DFT results

formula, method, remark, result
β-Al₀.₇₅Ga₁.₂₅O₃/β-Al₁.₅In₀.₅O₃ heterostructure (substrate: β-Al₀.₇₅Ga₁.₂₅O₃(001)), a dielectric-dependent hybrid + SOC, this method failed a lab check: barrier for holes, valence band offset of β-Al₀.₇₅Ga₁.₂₅O₃ with respect to β-Al₁.₅In₀.₅O₃ 0.101 eV
In₀.₇₅Al₀.₂₅P/Si₀.₀₃₁₂₅Ge₀.₉₆₈₇₅ heterostructure (substrate: Ge(110)), HSE06 + SOC, -, valence band offset of In₀.₇₅Al₀.₂₅P with respect to Si₀.₀₃₁₂₅Ge₀.₉₆₈₇₅ -0.981 eV; calculated energy gap of In₀.₇₅Al₀.₂₅P 1.922 eV; calculated energy gap of Si₀.₀₃₁₂₅Ge₀.₉₆₈₇₅ 0.724 eV
SrSnO₃/SrTiO₃ heterostructure (substrate: KTaO₃(001)), a dielectric-dependent hybrid + SOC, -, valence band offset of SrSnO₃ with respect to SrTiO₃ -1.055 eV; calculated energy gap of SrSnO₃ 4.530 eV; calculated energy gap of SrTiO₃ 3.371 eV
KTa₀.₇₅Nb₀.₂₅O₃/Ba₀.₅Ca₀.₅HfO₃ heterostructure (substrate: KTa₀.₇₅Nb₀.₂₅O₃(001)), a dielectric-dependent hybrid + SOC, -, valence band offset of KTa₀.₇₅Nb₀.₂₅O₃ with respect to Ba₀.₅Ca₀.₅HfO₃ 0.215 eV; calculated energy gap of KTa₀.₇₅Nb₀.₂₅O₃ 3.450 eV; calculated energy gap of Ba₀.₅Ca₀.₅HfO₃ 5.921 eV
LaGaO₃/CaTiO₃ heterostructure (substrate: SrTiO₃(001)), a dielectric-dependent hybrid + SOC, -, valence band offset of LaGaO₃ with respect to CaTiO₃ -0.189 eV; calculated energy gap of LaGaO₃ 5.78 eV; calculated energy gap of CaTiO₃ 3.83 eV
In₀.₆₂₅Al₀.₃₇₅P/GaP₀.₆₈₇₅Sb₀.₃₁₂₅ heterostructure (substrate: GaAs(001)), HSE06 + SOC, -, valence band offset of In₀.₆₂₅Al₀.₃₇₅P with respect to GaP₀.₆₈₇₅Sb₀.₃₁₂₅ -0.768 eV; calculated energy gap of In₀.₆₂₅Al₀.₃₇₅P 2.185 eV; calculated energy gap of GaP₀.₆₈₇₅Sb₀.₃₁₂₅ 1.456 eV
PbHfO₃/SrHfO₃ heterostructure (substrate: Sr₀.₅Pb₀.₅HfO₃(001)), a dielectric-dependent hybrid + SOC, -, valence band offset of PbHfO₃ with respect to SrHfO₃ 1.25 eV; calculated energy gap of PbHfO₃ 3.57 eV; calculated energy gap of SrHfO₃ 6.44 eV
GaAs₀.₉₃₇₅Sb₀.₀₆₂₅/Ge heterostructure (substrate: GaAs(110)), HSE06 + SOC, -, valence band offset of GaAs₀.₉₃₇₅Sb₀.₀₆₂₅ with respect to Ge -0.463 eV; calculated energy gap of GaAs₀.₉₃₇₅Sb₀.₀₆₂₅ 1.15 eV; calculated energy gap of Ge 0.711 eV
LaScO₃/BiScO₃ heterostructure (substrate: LaScO₃(001)), a dielectric-dependent hybrid + SOC, -, valence band offset of LaScO₃ with respect to BiScO₃ -0.878 eV; calculated energy gap of LaScO₃ 6.168 eV; calculated energy gap of BiScO₃ 3.465 eV
β-Al₀.₂₅In₀.₂₅Ga₁.₅O₃/β-Al₁.₅In₀.₂₅Ga₀.₂₅O₃ heterostructure (substrate: β-Al₀.₅Ga₁.₅O₃(2̄01)), a dielectric-dependent hybrid + SOC, this method failed a lab check: barrier for holes, valence band offset of β-Al₀.₂₅In₀.₂₅Ga₁.₅O₃ with respect to β-Al₁.₅In₀.₂₅Ga₀.₂₅O₃ 0.311 eV
In₀.₈₁₂₅Ga₀.₁₈₇₅P/Zn₀.₆₂₅Cd₀.₃₇₅Se heterostructure (substrate: InP(110)), HSE06 + SOC, -, valence band offset of In₀.₈₁₂₅Ga₀.₁₈₇₅P with respect to Zn₀.₆₂₅Cd₀.₃₇₅Se 0.451 eV; calculated energy gap of In₀.₈₁₂₅Ga₀.₁₈₇₅P 1.310 eV; calculated energy gap of Zn₀.₆₂₅Cd₀.₃₇₅Se 1.764 eV
BaZrO3/Sr0.5Pb0.5Hf0.75Sn0.25O3 on LaInO3(001), a dielectric-dependent hybrid + SOC, -, valence band offset of BaZrO₃ with respect to Sr₀.₅Pb₀.₅Hf₀.₇₅Sn₀.₂₅O₃ -0.924 eV; calculated energy gap of BaZrO₃ 5.265 eV; calculated energy gap of Sr₀.₅Pb₀.₅Hf₀.₇₅Sn₀.₂₅O₃ 4.449 eV
PbSnO₃/Ca₀.₅Pb₀.₅ZrO₃ heterostructure (substrate: YInO₃(001)), a dielectric-dependent hybrid + SOC, -, valence band offset of PbSnO₃ with respect to Ca₀.₅Pb₀.₅ZrO₃ -0.503 eV; calculated energy gap of PbSnO₃ 3.071 eV; calculated energy gap of Ca₀.₅Pb₀.₅ZrO₃ 4.306 eV
La0.5Y0.5GaO3/LaAlO3 on LaAlO3(001), a dielectric-dependent hybrid + SOC, -, valence band offset of La₀.₅Y₀.₅GaO₃ with respect to LaAlO₃ -0.112 eV; calculated energy gap of La₀.₅Y₀.₅GaO₃ 6.286 eV; calculated energy gap of LaAlO₃ 5.680 eV
Al₀.₆₂₅Ga₀.₃₇₅Sb/Zn₀.₉₃₇₅Cd₀.₀₆₂₅Te heterostructure (substrate: Al₀.₀₆₂₅Ga₀.₉₃₇₅Sb(110)), HSE06 + SOC, -, valence band offset of Al₀.₆₂₅Ga₀.₃₇₅Sb with respect to Zn₀.₉₃₇₅Cd₀.₀₆₂₅Te 0.580 eV; calculated energy gap of Al₀.₆₂₅Ga₀.₃₇₅Sb 1.267 eV; calculated energy gap of Zn₀.₉₃₇₅Cd₀.₀₆₂₅Te 1.910 eV
In₀.₂₅Ga₀.₇₅As₀.₈₁₂₅P₀.₁₈₇₅/In₀.₄₃₇₅Al₀.₃₁₂₅Ga₀.₂₅P heterostructure (substrate: GaAs(001)), HSE06 + SOC, -, valence band offset of In₀.₂₅Ga₀.₇₅As₀.₈₁₂₅P₀.₁₈₇₅ with respect to In₀.₄₃₇₅Al₀.₃₁₂₅Ga₀.₂₅P 0.644 eV; calculated energy gap of In₀.₂₅Ga₀.₇₅As₀.₈₁₂₅P₀.₁₈₇₅ 1.17 eV